D022 TiAl3: theory against experiment

C13. Calculations give 48.5 GPa with DFT (LDA), 45.87 GPa with DFT-PBE, 48.67 GPa with DFT-PBEsol, 70.66 GPa with CHGNet 0.3.0 (machine-learned potential), 42.14 GPa with PET-MAD-S 1.6 (machine-learned potential), 46.88 GPa with DFT-HSE06, 41.85 GPa with PET-OMat-S (machine-learned potential), 64.46 GPa with MACE-MPA-0 (machine-learned potential), 49.88 GPa with DFT-r2SCAN and 42.48 GPa with PET-OMAD-S (machine-learned potential). Experiment gives 45.5 GPa (tetragonal, single crystal).

Young's modulus. Calculations give 201.8 GPa with PET-MAD-S 1.6 (machine-learned potential), 205.3 GPa with DFT-PBE, 191.6 GPa with PET-OMat-S (machine-learned potential), 224.7 GPa with DFT-HSE06, 211 GPa with MACE-MPA-0 (machine-learned potential), 194.5 GPa with PET-OMAD-S (machine-learned potential), 228.8 GPa with DFT (LDA), 216.7 GPa with DFT-PBEsol, 63.43 GPa with CHGNet 0.3.0 (machine-learned potential), 231 GPa with r2SCAN+rVV10 and 228 GPa with DFT-r2SCAN. Experiment gives 215.7 GPa (tI8, polycrystal, average of single-crystal constants).

Heat capacity at 300 K. Calculations give 89.92 J/(K mol TiAl3) with DFT-PBEsol, 90 J/(K mol TiAl3) with PBEsol, quasi-harmonic to first order, at constant pressure, 89.2 J/(K mol TiAl3) with a learned potential, quasi-harmonic to first order, at constant pressure, on a structure that the potential relaxed and DFT didn't, 89.12 J/(K mol TiAl3) with DFT-r2SCAN and 89.96 J/(K mol TiAl3) with PET-OMAD-S (machine-learned potential). In the lab it is 98.38 J/(mol K) (heat capacity, 298 K).

Thermal expansion at 300 K. Calculations give 13.33 10⁻⁶/K with PET-OMAD-S (machine-learned potential), 10.55 10⁻⁶/K with DFT-PBEsol, 11 10⁻⁶/K with PBEsol, quasi-harmonic to first order, 11.5 10⁻⁶/K with PBEsol, fully quasi-harmonic, 11.5 10⁻⁶/K with a learned potential, quasi-harmonic to first order, on a structure that the potential relaxed and DFT didn't and 10.3 10⁻⁶/K with DFT-r2SCAN. Experiment gives 10.65 10⁻⁶/K (293 to 1143 K) and 14 10⁻⁶/K.